DFT results

BaTiNb2O8 in C2/m
functional: PBEsol
V/N: 16 Å3/atom

AlGa2Au2 in P6_3/mmc
functional: r²SCAN
Re(ε) at 633 nm: 4.6
imaginary dielectric function ε_2(633 nm): 17

InScF6 in R-3
functional: GW (G0W0 from r2SCAN)
theoretical energy gap: 10.5 eV

TiPuRbBr6 in C2/c
functional: r2SCAN+U
magnetic moment: 0.8 Bohr magnetons per atom

AgYSrS3 in Cmcm, wavelength: 980, thickness: 1000, diameter: 20, bias: 1, gap: HSE06, bands: hse06
functional: HSE06, with r2SCAN's spin-orbit correction
theoretical bandgap of the photodiode absorber: 2.65 eV

Cs4SCl2 in I41/amd
functional: r2SCAN+rVV10
magnetic moment: 0.0 Bohr magnetons per atom

LiCd2InS4 in I-42m
functional: r2SCAN+SOC
valence-band split-off energy: 0.061 eV
spin splitting ΔE_VB: 0.00 meV
SOC-induced conduction-band spin splitting: 0.00 meV

FeZrPo in F-43m
functional: r²SCAN
shear modulus: 64 GPa
Young modulus: 165 GPa

BaKPSe4 in Pnma
functional: HSE06
theoretical minimum direct band gap: 2.05 eV
theoretical fundamental gap including spin–orbit effects: 2.05 eV

Zr2NiAs in P21/m, (012) surface, no spin
functional: r²SCAN
WF: 3.7 eV

B-Ta2O5 in C2/c, interstitial Cl
functional: r2SCAN with HSE06 band edges
remark: further charges may be stable
charge-state transition level (+/−) referenced to the VBM: 2.72 eV
charge-state transition level (+/−) under the CBM: 1.97 eV

SrNi2FeP3O12 in Imma, calculated at 600 K
functional: r2SCAN+U
κ_L along a: 2.4 W m⁻¹ K⁻¹
κ_ph ∥ b: 2.6 W m⁻¹ K⁻¹
κ_ph ∥ c: 3.2 W m⁻¹ K⁻¹

MnHf6Se2 in P-62m
functional: r²SCAN
theoretical fundamental gap including spin–orbit effects: 0.00 eV

CsMnScCl6 in P312
functional: r2SCAN+U+rVV10
valence-band hole effective mass within the ab plane: 8.5 m0
m*_h,∥c: 22 m0

CrRb3Cl7 in P4/mbm
functional: r2SCAN+U+rVV10
magnetic moment: 0.2 Bohr magnetons per atom

wurtzite beryllium telluride in P6_3mc, V_Te center
functional: r2SCAN with HSE06 band edges
remark: further charges may be stable
FWHM at 300 K of the luminescence from electron capture by a centre of charge +1: 0.39 eV

Zr4CSb2As in P-3m1
functional: r²SCAN
As quadrupolar asymmetry parameter η_Q: 0.00
size of the As NMR quadrupolar coupling C_Q: 14.3 MHz
As NQR frequency ν_NQR (highest line): 7.16 MHz

a-Si0.6Hf0.4O2–4H-SiC interface
functional: r²SCAN
remark: a learned potential made the glass
density of the dielectric: 4.301 g/cc
insulator's high-frequency relative permittivity ε_∞: 2.578

Nb3Pt2 in P63/mmc, on the lattice of Mo3Pt2
functional: HSE06
theoretical energy gap: 0.0 eV

AlIn2 in C2/c
functional: r²SCAN
In 5s partial density of states at the Fermi level per eV per In atom: 0.13
In 5p partial density of states at the Fermi level per eV per In atom: 0.29
Al 3p partial density of states at the Fermi level per eV per Al atom: 0.25

AlInAu2La in P4/nmm
functional: r²SCAN
wavelength of the dip in reflectivity: 450 nm
reflectance at the dip: 38 %

BiAg3F6 in P2_1/c
functional: r²SCAN
minimum bismuth–fluorine bond distance d_min: 2.26 Å
minimum silver–fluorine bond distance d_min: 2.37 Å

Ta4ZrS8 in P6_3/mmc
functional: r²SCAN
shear modulus: 64.6 GPa
Young modulus: 159 GPa
Poisson's ratio ν: 0.23
volumetric mass density: 7.16 g/cc
K: 97.0 GPa
elastic anisotropy (universal index): 0.21

TaSb3O8 in P1
functional: r²SCAN
avg. Bader charge (Ta): 3.06 e
avg. Bader charge (Sb): 2.41 e
avg. Bader charge (O): -1.29 e